Calculated properties

Q: What does a switching path (energies and Berry phases in r2SCAN+U) give for wurtzite MnO in P63mc?
A: The ideal switching field is 18.2 MV/cm.

Task: estimate the a switching path (energies and Berry phases in r2SCAN) result for Sr3TiNb4O15 in P4bm, tetragonal.
Answer: ideal switching field 2.4 MV/cm

Task: estimate the a switching path (energies and Berry phases in r2SCAN) result for RaBa3Nb4O14 in P21, monoclinic.
Answer: ideal switching field 3.5 MV/cm

Task: estimate the a switching path result for Pm2GeBr2 in R-3m, rhombohedral.
Answer: ideal switching field 0.0 MV/cm

Task: estimate the a switching path (energies and Berry phases in r2SCAN) result for NaLiMg2Cl6 in R3, rhombohedral.
Answer: ideal switching field 15.4 MV/cm

Q: What does a symmetry test for polarity (on r2SCAN+rVV10's structure) give for NaLi2NbSe4 in P-1, triclinic?
A: The ideal switching field is 0.0 MV/cm.

Task: estimate the a symmetry test for polarity (on r2SCAN+rVV10's structure) result for TlCaCl3 in Pnma, orthorhombic.
Answer: ideal switching field 0.0 MV/cm

Task: estimate the a switching path (energies and Berry phases in r2SCAN+D4) result for AgBiSeS in Pmn21, orthorhombic.
Answer: ideal switching field 1.4 MV/cm